{"formula": "MoWO6", "sg": "Pmm2", "case": "3 + 3 superlattice", "xc": "PBE", "density [g/cm³]": 5.383, "mean distance to the nearest neighbour [Å]": 1.816, "lattice constant a [Å]": 5.316, "lattice constant b [Å]": 15.93, "lattice constant c [Å]": 4.106, "mean distance from W to its 5 nearest neighbours [Å]": 1.875}
{"formula": "LiMgCdIn", "sg": "I-4m2, tetragonal", "xc": "r2SCAN", "density [g/cm³]": 5.21, "energy above competing phases [meV/atom]": 31, "cohesive energy [eV/atom]": 1.90, "states at Fermi level [per eV per atom]": 0.29}
{"formula": "Na2Ba4W2O11", "sg": "Amm2", "xc": "r2SCAN", "density [g/cm³]": 6.35, "energy above competing phases [meV/atom]": -49, "cohesive energy [eV/atom]": 5.80}
{"formula": "La3V4O12", "sg": "Pmm2", "xc": "PBE", "density [g/cm³]": 5.94, "energy above competing phases [meV/atom]": 55, "cohesive energy [eV/atom]": 6.63, "states at Fermi level [per eV per atom]": 0.34}
{"formula": "ScAuSb", "sg": "F-43m, cubic", "xc": "r2SCAN", "density [g/cm³]": 8.63, "energy above competing phases [meV/atom]": 178, "cohesive energy [eV/atom]": 3.96, "states at Fermi level [per eV per atom]": 0.80}
{"formula": "garnet-type Ca3Sc2Ge3O12", "xc": "r2SCAN", "density [g/cm³]": 4.21, "energy above competing phases [meV/atom]": -67, "cohesive energy [eV/atom]": 5.94}
{"formula": "Ni2Th3N5", "sg": "Immm, orthorhombic", "xc": "r2SCAN", "density [g/cm³]": 10.79, "energy above competing phases [meV/atom]": -15, "cohesive energy [eV/atom]": 6.42, "states at Fermi level [per eV per atom]": 0.19}
{"formula": "Li2CN2", "sg": "I4/mmm, tetragonal", "xc": "r2SCAN", "density [g/cm³]": 1.53, "energy above competing phases [meV/atom]": -367, "cohesive energy [eV/atom]": 4.83, "measured": "density 1.51 g/cm³ (tetragonal)"}
{"formula": "PbI2", "sg": "Fd-3m, cubic", "xc": "r2SCAN+rVV10", "density [g/cm³]": 5.94, "energy above competing phases [meV/atom]": -729, "cohesive energy [eV/atom]": 2.73, "measured": "PbI2 (P-3m1): density 6.3 g/cm³ (single crystal), cohesive energy 1.97 eV per atom"}
{"formula": "Ti2ZnB2", "sg": "P-6m2, hexagonal", "xc": "PBE", "density [g/cm³]": 5.02, "energy above competing phases [meV/atom]": 65, "cohesive energy [eV/atom]": 5.49, "states at Fermi level [per eV per atom]": 0.66}
{"formula": "NaTlO", "sg": "R3m, rhombohedral", "xc": "r2SCAN", "density [g/cm³]": 6.72, "energy above competing phases [meV/atom]": 15, "cohesive energy [eV/atom]": 3.06}
{"formula": "HfIr2", "sg": "Fd-3m, cubic", "xc": "PBE", "density [g/cm³]": 18.45, "energy above competing phases [meV/atom]": 174, "cohesive energy [eV/atom]": 7.68, "states at Fermi level [per eV per atom]": 0.91}
{"formula": "K2NaIF2", "sg": "P21/m", "xc": "r2SCAN", "density [g/cm³]": 2.84, "energy above competing phases [meV/atom]": 88, "cohesive energy [eV/atom]": 3.41}
{"formula": "AgPaF6", "sg": "P4_2/m, tetragonal", "xc": "r2SCAN", "density [g/cm³]": 6.32, "cohesive energy [eV/atom]": 5.18}
{"formula": "YAl3C3", "sg": "P6_3/mmc, hexagonal", "xc": "r2SCAN", "density [g/cm³]": 3.91, "energy above competing phases [meV/atom]": -80, "cohesive energy [eV/atom]": 5.82}
{"formula": "Na2MgSnTe4", "sg": "I-42m", "xc": "r2SCAN+rVV10", "density [g/cm³]": 3.90, "energy above competing phases [meV/atom]": 74, "cohesive energy [eV/atom]": 2.90}
{"formula": "Sn4O(PO4)2", "sg": "I-4, tetragonal", "xc": "r2SCAN", "density [g/cm³]": 4.45, "energy above competing phases [meV/atom]": 75, "cohesive energy [eV/atom]": 4.86}
{"formula": "Zr3Cu4Zn", "sg": "Im-3m, cubic", "xc": "r2SCAN", "density [g/cm³]": 7.53, "energy above competing phases [meV/atom]": 169, "cohesive energy [eV/atom]": 4.32, "states at Fermi level [per eV per atom]": 0.63}
{"formula": "TlTbTe2", "sg": "R-3m, rhombohedral", "xc": "r2SCAN+rVV10", "density [g/cm³]": 7.48, "energy above competing phases [meV/atom]": -54, "measured": "density 7.31 g/cm³ (α-NaFeO2 type, X-ray density)"}
{"formula": "HgReCl6", "sg": "P312, trigonal", "xc": "r2SCAN+rVV10", "density [g/cm³]": 4.71, "energy above competing phases [meV/atom]": 7, "cohesive energy [eV/atom]": 2.96}
{"formula": "ZrTa3C4", "sg": "Pm-3m", "xc": "PBEsol", "density [g/cm³]": 12.49, "mean distance to the nearest neighbour [Å]": 2.246, "lattice constant a [Å]": 4.493, "mean distance from Zr to its 6 nearest neighbours [Å]": 2.246, "mean distance from Ta to its 6 nearest neighbours [Å]": 2.246}
{"formula": "TmNi3RuB4", "sg": "Pmn2_1, orthorhombic", "xc": "PBE", "density [g/cm³]": 8.74, "energy above competing phases [meV/atom]": 48, "states at Fermi level [per eV per atom]": 0.39}
{"formula": "Mn5F16", "sg": "P-1, triclinic", "xc": "r2SCAN+U", "density [g/cm³]": 3.51, "energy above competing phases [meV/atom]": 62}
{"formula": "SrLaMnO4", "sg": "I4mm", "xc": "r2SCAN", "density [g/cm³]": 6.10, "energy above competing phases [meV/atom]": 3, "cohesive energy [eV/atom]": 5.92, "states at Fermi level [per eV per atom]": 0.14}